First-principles data

Formula; Space group; Case; Theory; Midgap formation energy [eV]
hexagonal LiBaAs; P-6m2, no. 187; Ba-on-Li antisite defect, growth conditions most conducive to defect formation; r2SCAN+rVV10 with HSE06 band edges; 1.40